Simulation summary

compound  space group  theory  energy relative to the Pmmm structure [meV/atom]
KAgO2  No. 63  r2SCAN meta-GGA  5.62